crystal	space group	system	functional	remark	result
Pt₂NiAl	P4/mmm, #123	-	DFT (r2SCAN)	without LO-TO splitting	ω_max(Γ) 278 cm⁻¹
Ag3Au2Ge	Imma	-	DFT (r2SCAN)	-	cell volume per atom 17.9 Å^3/atom
NaLaTi2O6	R3	neutral Ti vacancy (site 2 of 2), 40-atom cell	DFT (r2SCAN)	-	total magnetic moment per cell 4 μ_B; maximum site-projected spin moment 0.798 μ_B
Pd₅Pt	P4/mmm, #123	-	MACE-MPA-0 (machine-learned potential)	-	cell volume per atom 15.5 Å^3/atom